rhombohedral GaSn<sub>2</sub> (R-3m, No. 166) was studied in r2SCAN meta-GGA, where its imaginary dielectric function ε<sub>2</sub> (interband only) at 0.5 eV equals 58, its imaginary dielectric function ε<sub>2</sub> (interband only) at 0.75 eV equals 25, its imaginary dielectric function ε<sub>2</sub> (interband only) at 1 eV equals 20, its imaginary dielectric function ε<sub>2</sub> (interband only) at 1.25 eV equals 29, its imaginary dielectric function ε<sub>2</sub> (interband only) at 1.5 eV equals 43 and its imaginary dielectric function ε<sub>2</sub> (interband only) at 2 eV equals 41. monoclinic FrWF<sub>6</sub> (C2/c, No. 15) was studied in r²SCAN+U, where its average electron effective mass equals 50.00 m0. monoclinic KNa<sub>2</sub>TlI<sub>4</sub> (P2/m, No. 10) was studied in HSE06 hybrid DFT, where its calculated E<sub>g</sub> equals 3.91 eV. monoclinic TbY<sub>3</sub>S<sub>6</sub> (P2<sub>1</sub>/m, No. 11) was studied in r²SCAN shifted to the HSE06 gap, where its refractive index along the a axis at 589 nm equals 2.62, its index of refraction along b at a wavelength of 589 nm equals 2.65 and its refractive index n for 589 nm light polarised normal to (001) equals 2.66. Ba3Al2WO9 (P-3m1) was studied in r2SCAN meta-GGA (remark: without LO-TO splitting), where its highest phonon wavenumber at q = 0 (without LO–TO splitting) equals 772 1/cm. Electrons as charge carriers in monoclinic BiGaRh<sub>2</sub>S<sub>6</sub> (P2<sub>1</sub>/m, No. 11) was studied in HSE06+SOC, where its Seebeck coefficient S at T = 300 K and doping concentration 1e+18 cm⁻³ equals -618 uV/K, its Seebeck coefficient S at T = 300 K and doping concentration 1e+19 cm⁻³ equals -420 uV/K, its Seebeck coefficient S at T = 300 K and doping concentration 1e+20 cm⁻³ equals -224 uV/K and its Seebeck coefficient S at T = 300 K and doping concentration 1e+21 cm⁻³ equals -61 uV/K. Within r2SCAN meta-GGA, orthorhombic Sc<sub>3</sub>IrO<sub>7</sub> (C222<sub>1</sub>, No. 20) is found to have a volume per atom of 11.2 Å³ per atom. Within TPSS, tetragonal CoPt<sub>4</sub>Ni<sub>3</sub> (I4/mmm, No. 139) (at 4.5 GPa) is found to have a volume per atom of 12.9 Å³ per atom.